DFT (r2SCAN) run on strontium niobium oxide Sr₅Nb₄O₁₅ (space group P3̄c1), (0001) face, Sr termination above 3 O finished: surface energy = 0.78 J/m^2
DFT (r2SCAN) run on Fe13Rh3 (space group P4/mmm), (201) surface finished: surface energy = 2.55 J/m^2
DFT-PBEsol run on intermetallic Li₂BaAu₃ (space group Cmcm), (110) face finished: surface energy = 0.61 J/m^2
DFT (r2SCAN) run on Sr3PbO4 (space group Pm-3m), (310) surface finished: surface energy = 0.67 J/m^2
DFT (r2SCAN) run on intermetallic HfMnIr₂ (space group Fm3̄m), (110) face, 4.4 Å film finished: surface energy = 2.08 J/m^2
DFT (r2SCAN) run on intermetallic HfPtAl (space group P6̄2m), (202̄1) face finished: surface energy = 1.96 J/m^2
DFT (r2SCAN) run on intermetallic HoAuPb (space group F4̄3m), (100) face, half a plane of Au termination above HoPb finished: surface energy = 1.11 J/m^2
r2SCAN+U run on lutetium tungsten oxide LuWO₄ (space group P2/c), (111̄) face, O termination above 2 O finished: surface energy = 0.92 J/m^2